DFT results

r2SCAN+rVV10 with HSE06 band edges gives NdBO₃(011) covered by monoclinic Ga₂O₃(100) (remark: 4f levels left out) a VBM of the film relative to the substrate of -0.94 eV and a CBM of the film relative to the substrate of -3.20 eV. r2SCAN+rVV10 with HSE06 band edges predicts that CaTiSiO₅(100) covered by GaBO₃(101̄4) has a VBM of the film relative to the substrate of 0.05 eV and a CBM of the film relative to the substrate of 1.62 eV. r2SCAN+rVV10 with dielectric-dependent hybrid r2SCAN band edges predicts that GaSb(100) covered by CuInTe₂(001), lattice match 2 (remark: not checked against measurements) has a VBM of the film relative to the substrate of -0.02 eV and a CBM of the film relative to the substrate of 0.19 eV. r2SCAN+rVV10 with HSE06 band edges predicts that LuVO₄(100) covered by ScVO₄(100) has a VBM of the film relative to the substrate of 0.154 eV and a CBM of the film relative to the substrate of -0.128 eV. r2SCAN+rVV10 with HSE06 band edges predicts that CaF₂(110) covered by AlSb(110) has a VBM of the film relative to the substrate of 5.62 eV and a CBM of the film relative to the substrate of -2.31 eV. r2SCAN+rVV10 with HSE06 band edges predicts that rhombohedral Ga₂O₃(101̄1) covered by SiO₂(001) [I4̄2d], lattice match 2 has a VBM of the film relative to the substrate of -0.470 eV and a CBM of the film relative to the substrate of 2.72 eV. Measurements on the interface of Ga2O3 with SiO2 find a conduction band offset of 2.9 eV (SiO2's edge is the higher, XPS). Measurements on the interface of SiO2 with Ga2O3 find a valence band offset of 0.43 eV (in size, plasma-enhanced ALD SiO2 film, XPS). r2SCAN+rVV10 with HSE06 band edges gives I-42d CuAlS2(101) on F-43m BAs(110) a VBM of the film relative to the substrate of -1.03 eV and a CBM of the film relative to the substrate of 0.352 eV. r2SCAN+rVV10 with HSE06 band edges predicts that SiC(110) [F4̄3m] covered by Ge₂Sb₂Te₅(0001) has a VBM of the film relative to the substrate of 1.31 eV and a CBM of the film relative to the substrate of -0.58 eV. r2SCAN+rVV10 with HSE06 band edges gives LaVO₄(010) covered by Li₂S(110), lattice match 2 a VBM of the film relative to the substrate of 2.35 eV and a CBM of the film relative to the substrate of 1.56 eV. r2SCAN+rVV10 with HSE06 band edges gives In₄Se₃(100) covered by Li₂CeP₂(101̄1) a VBM of the film relative to the substrate of -0.415 eV and a CBM of the film relative to the substrate of 0.397 eV. r2SCAN+rVV10 with HSE06 band edges gives B₆As(101̄1) covered by SiC(110) [F4̄3m] a VBM of the film relative to the substrate of 0.09 eV and a CBM of the film relative to the substrate of -1.08 eV. r2SCAN+rVV10 with HSE06 band edges gives BaMg₂Sb₂(0001) covered by SnSb₂Te₄(0001) a VBM of the film relative to the substrate of -0.352 eV and a CBM of the film relative to the substrate of -1.30 eV. r2SCAN+rVV10 with HSE06 band edges predicts that Ia-3 Ho2O3(110) on R-3m RbDyO2(10-14) (remark: 4f levels left out) has a VBM of the film relative to the substrate of -0.191 eV and a CBM of the film relative to the substrate of 0.309 eV. r2SCAN+rVV10 with HSE06 band edges gives Cu₃PSe₄(110) covered by hexagonal GaN(101̄0) a VBM of the film relative to the substrate of -1.45 eV and a CBM of the film relative to the substrate of 0.675 eV. r2SCAN+rVV10 with HSE06 band edges gives Sr₂Nb₂O₇(010) covered by KTaO₃(110) a VBM of the film relative to the substrate of -0.105 eV and a CBM of the film relative to the substrate of -0.727 eV. r2SCAN+rVV10 with HSE06 band edges predicts that P63/mmc BN(0001) on R-3c Ga2O3(0001) has a VBM of the film relative to the substrate of -0.04 eV and a CBM of the film relative to the substrate of 0.84 eV. r2SCAN+rVV10 with HSE06 band edges predicts that AlAs(110) covered by Bi₂O₂Se(103) has a VBM of the film relative to the substrate of -0.61 eV. r2SCAN+rVV10 with HSE06 band edges predicts that MgO(100) covered by Y₂GeO₅(101̄) has a VBM of the film relative to the substrate of -0.94 eV and a CBM of the film relative to the substrate of -1.77 eV. r2SCAN+rVV10 with HSE06 band edges gives HfSe₂(0001) covered by SrAgP(0001) a VBM of the film relative to the substrate of 0.896 eV and a CBM of the film relative to the substrate of 0.840 eV. r2SCAN+rVV10 with HSE06 band edges predicts that LiTaO₃(112̄0) covered by LiNbO₃(112̄0) has a VBM of the film relative to the substrate of -0.0767 eV and a CBM of the film relative to the substrate of -0.285 eV. r2SCAN+rVV10 with HSE06 band edges predicts that F-43m InP(110) on Fm-3m Rb2TeCl6(110) has a VBM of the film relative to the substrate of 1.87 eV and a CBM of the film relative to the substrate of 0.17 eV. HSE06 gives BeTe(100) covered by ZnSnP₂(100), lattice match 2 (remark: not checked against measurements) a VBM of the film relative to the substrate of 0.24 eV and a CBM of the film relative to the substrate of -0.42 eV. r2SCAN+rVV10 with HSE06 band edges gives AlInP₂(100) [zincblende (110)] covered by AlAs(110), lattice match 3 (remark: this method missed its lab check) a VBM of the film relative to the substrate of 0.08 eV and a CBM of the film relative to the substrate of -0.12 eV. r2SCAN+rVV10 with HSE06 band edges gives MoSe₂(0001) covered by hexagonal GaN(0001)B, lattice match 2 a VBM of the film relative to the substrate of -0.373 eV and a CBM of the film relative to the substrate of 1.43 eV.